Cl₃InZn (Cc, monoclinic)
functional: r²SCAN+rVV10
hull distance: 15 meV/atom
E_coh: 2.90 eV/atom
calculated density: 3.45 g cm⁻³

C₂₂H₃₆N₄O₁₂ (P1̄, triclinic)
functional: r²SCAN+rVV10
hull distance: 164 meV/atom
E_coh: 4.59 eV/atom
calculated density: 1.46 g cm⁻³

LiAc3Ti2O9 (P-3m1)
functional: DFT-r2SCAN
hull distance: 0.0 meV/atom
E_coh: 6.65 eV/atom
calculated density: 8.23 g cm⁻³
heat of formation with spin-orbit effects included: -3.510 eV/atom

O₁₂Si₅Tl₄ (C2/c, monoclinic)
functional: DFT-r2SCAN
hull distance: 0.0 meV/atom
E_coh: 5.55 eV/atom
calculated density: 5.39 g cm⁻³
heat of formation with spin-orbit effects included: -2.390 eV/atom

AlS (C2/m, monoclinic)
functional: r²SCAN+rVV10
hull distance: 97 meV/atom
E_coh: 4.36 eV/atom
calculated density: 2.14 g cm⁻³

B₁₂EuH₁₂ (P31c, trigonal)
functional: DFT-r2SCAN
hull distance: 0.0 meV/atom
E_coh: 4.55 eV/atom
calculated density: 2.03 g cm⁻³

Hg₂I₆LiTl (R3̄, rhombohedral)
functional: r²SCAN+rVV10
hull distance: 52 meV/atom
E_coh: 1.99 eV/atom
calculated density: 5.75 g cm⁻³
heat of formation with spin-orbit effects included: -0.551 eV/atom

CoSb2S2O4F12 (P-1)
functional: r²SCAN+U+rVV10
hull distance: 20 meV/atom
calculated density: 3.57 g cm⁻³
heat of formation with spin-orbit effects included: -2.076 eV/atom

KSe₅Sr₂U (Immm, orthorhombic)
functional: r²SCAN+rVV10
hull distance: 115 meV/atom
E_coh: 4.46 eV/atom
calculated density: 4.72 g cm⁻³
heat of formation with spin-orbit effects included: -1.770 eV/atom

Fr₂VOF₄·H₂O (C2/c, monoclinic)
functional: r²SCAN+U
hull distance: 0.0 meV/atom
calculated density: 5.51 g cm⁻³
heat of formation with spin-orbit effects included: -2.475 eV/atom

β′-As₂Te₃
functional: r²SCAN+rVV10
hull distance: 16 meV/atom
E_coh: 2.72 eV/atom
calculated density: 6.18 g cm⁻³
heat of formation with spin-orbit effects included: 0.012 eV/atom
expt.: As2Te3 (C2/m): cohesive energy = 2.64 eV per atom (heats of formation); As2Te3 (monoclinic, C2/m): density = 6.25 g/cm³, formation enthalpy = -37.7 kJ/mol (298.15 K)

Rb2LiGeI5 (Cmc21)
functional: r²SCAN+rVV10
hull distance: 17 meV/atom
E_coh: 2.79 eV/atom
calculated density: 4.22 g cm⁻³
heat of formation with spin-orbit effects included: -1.152 eV/atom

LiGaGeO4 (R-3)
functional: DFT-r2SCAN
hull distance: 32 meV/atom
E_coh: 4.85 eV/atom
calculated density: 4.07 g cm⁻³

Na2CaP2O7 (P-1)
functional: DFT-r2SCAN
hull distance: 1 meV/atom
E_coh: 5.26 eV/atom
calculated density: 2.74 g cm⁻³

Hf2Pt2AlSb (I-42d)
functional: DFT-r2SCAN
hull distance: 0.0 meV/atom
E_coh: 6.15 eV/atom
calculated density: 12.09 g cm⁻³
heat of formation with spin-orbit effects included: -1.116 eV/atom

Br₆CaNaSm (P3̄1c, trigonal)
functional: r²SCAN+rVV10
remark: 4f levels left out
hull distance: 22 meV/atom
calculated density: 3.94 g cm⁻³